Calculated properties

Formula & Symmetry & Functional & Theoretical band gap [eV] \\
\hline
FrCe$_{2}$Br$_{8}$ & P$\bar{1}$ & r2SCAN+U & 0.08 \\